DFT (r2SCAN) gives InAlN2 in Pmc21 a volume of the unit cell of 102.1 Å³ and a number of atoms in the cell of 8.
DFT (r2SCAN) gives cubic MnLiK2H6 in Fm-3m a volume of the unit cell of 491.2 Å³ and a number of formula units Z of 4.
hybrid DFT (HSE06) gives tetragonal HfSe in I4_1md a volume of the unit cell (8 atoms) of 153.8 Å³ and a volume per atom of 19.23 Å³.
DFT (r2SCAN) predicts that Hf3W3Tc3Zn in P4mm has a volume of the unit cell (Z = 1) of 166.2 Å³.
DFT (PBEsol) gives tetragonal AuHf in P4/nmm a volume of the unit cell (Z = 2) of 74.96 Å³.
DFT (r2SCAN) gives orthorhombic Cr2CuTe3I in Ima2 a volume of the unit cell (28 atoms) of 732.5 Å³.
DFT (PBEsol) gives orthorhombic In3Pd in Immm a volume of the unit cell (Z = 2) of 177.6 Å³.
DFT (PBE) gives cubic LiSe in Fm-3m a volume of the unit cell (8 atoms) of 146.6 Å³ and a volume per atom of 18.33 Å³.
PET-MAD-S 1.6 (machine-learned potential) predicts that hexagonal TlIn2RbSe4 in P-6m2 has a volume of the unit cell (Z = 1) of 223.7 Å³.
DFT (r2SCAN) gives tetragonal MgEu2F6 in I4/mmm a volume of the unit cell (18 atoms) of 238.0 Å³.
r²SCAN+rVV10 gives cubic Ga2CoLi in Fm-3m a volume of the unit cell of 194.6 Å³, a number of atoms in the cell of 16 and a volume per atom of 12.16 Å³.
DFT (PBE) predicts that rhombohedral Ag4SrAs2 in R-3m has a volume of the unit cell (hexagonal axes) of 449.8 Å³ and a number of atoms in the cell of 21.
DFT (PBEsol) predicts that LuLaPCl in R3m has a volume of the unit cell (hexagonal axes) of 274.5 Å³ and a number of formula units Z of 3.
DFT (r2SCAN) predicts that trigonal HgBaO2 in P-31m has a volume of the unit cell of 257.5 Å³ and a number of formula units Z of 3.
DFT (r2SCAN) gives trigonal Sn2CuCo in P-3m1 a volume of the unit cell of 70.40 Å³ and a number of atoms in the cell of 4.
optB86b-vdW gives tetragonal V4ZrHfH8 in I-4 a volume of the unit cell of 228.6 Å³, a number of atoms in the cell of 28 and a volume per atom of 8.163 Å³.